DFT results

Within PBEsol+DMFT, the tetragonal BaIrRhP2(100) surface [I-4m2] (3.9 Å thick layer) is found to have a Sommerfeld constant of 18.425 mJ/(mol K²).

Within PBEsol+DMFT, Ti4Pd [I4/mmm] is found to have a Sommerfeld constant of 21.215 mJ/(mol K²).

Within GGA-PBEsol, trigonal Al3AsSb2 [P-3m1] is found to have a lowest zone-centre optic mode frequency (negative when imaginary) of 75.25 cm^-1, a directionally averaged linear coefficient of thermal expansion (CTE) at 300 K of 15.90 ppm/°C, a macroscopic Grüneisen parameter at 300 K of 1.878, a heat capacity at 300 K under constant pressure of 148.14 J/(mol K) and an entropy at 298.15 K of 225.72 J/(mol K).

Within r²SCAN, hexagonal Zr4AuGaN2 [P-6m2] is found to have an energy above the hull (EAH) of 93 meV atom⁻¹, a cohesive energy of the solid of 6.06 eV atom⁻¹, a total density of states (TDOS) at EF of 0.40 per eV per atom, an unenhanced Sommerfeld coefficient γ of 7.60 mJ/(mol K²), a mass density of 8.39 g/cm^3 and a spin-orbit-corrected formation energy per atom of -1.245 eV atom⁻¹.